First-principles data

AlTiO3 in P1 by r²SCAN+U => electron mass (at 14° from the normal to the bc plane) 1.7 m_e, electron mass (at 3° from b) 5.4 m_e, electron mass (at 3° from the normal to the ab plane) 34 m_e
AgBiTeSe in P63mc by r²SCAN+rVV10 => electron mass (in the ab plane) 0.12 m_e, electron mass (along c) 0.92 m_e
hexagonal ErMnO$_3$ in P6$_3$cm by r²SCAN+U => electron mass (in the ab plane) 0.71 m_e, electron mass (along c) 13 m_e
CdGa$_4$P$_4$S in R3m by DFT-r2SCAN => electron mass (in the ab plane) 0.23 m_e, electron mass (along c) 0.72 m_e